Computed values

With r2SCAN+rVV10, we obtain for GaO₃Si (space group C2/c, monoclinic) a bulk elastic modulus of 137 GPa. With r2SCAN+U, we obtain for B₄Mn₃O₁₂Y (space group R3, rhombohedral) (calculated at 600 K) a κL of 2.4 W/mK, an isotope-pure lattice thermal conductivity (LTC) of 2.4 W/mK, a phonon thermal conductivity κph in grains of size 100 nm of 2.2 W/mK, a lattice heat diffusivity of 0.69 mm²/s, a constant-volume heat capacity of 3.54 MJ/(m³ K) and a heat-capacity-weighted anharmonic linewidth (% of frequency) of 4.1. Calculations on GaGe₂Ni₈ (space group C2/m, monoclinic) with r²SCAN yield an optical dielectric constant (real part, 633 nm) of -6.9 and an ε2 at 633 nm of 16. Calculations on a (001) slab of Au₃InPd₅Sn (space group C2/m, monoclinic) (slab: large) with r²SCAN yield an Ead of O using r²SCAN of 2.69 eV, an OOH adsorption energy (r2SCAN) of 4.54 eV and a ΔE(O*) − ΔE(OOH*) computed with r2SCAN of -1.86 eV. With r²SCAN, we obtain for NbScZn₈Zr₂ (space group R3m, rhombohedral) a 3d orbital population per Zn atom (occupied states) of 9.9 and a normalized first moment of the occupied Zn 3d projected density of states about EF of -7.38 eV. With r2SCAN+rVV10 with HSE06 band edges, we obtain for Pr on In's site in ScInSe2 (space group R3m) (remark: further charges may be stable; 4f levels left out) an E(2+/0) - E_VBM of 0.02 eV and an E_CBM - E(2+/0) of 0.38 eV. Calculations on Ba₈Sr₂Zn (space group Immm, orthorhombic) with r²SCAN yield an electric field gradient (EFG) Vzz at strontium nuclei of 2.88 ×10²¹ V/m², a (Vxx − Vyy)/Vzz at the Sr site of 0.69, a magnitude of CQ(Sr) of 21.3 MHz, a highest Sr NQR frequency of 3.40 MHz, an electric field gradient (EFG) Vzz at zinc nuclei of -4.18 ×10²¹ V/m² and a (Vxx − Vyy)/Vzz at the Zn site of 0.74. Calculations on K₃O₇Pu₂ (space group Cmc2₁, orthorhombic) with r2SCAN+U yield a 2p orbital population per O atom (occupied states) of 4.6 and a centroid of the occupied O 2p PDOS (E_VBM = 0) of -2.34 eV.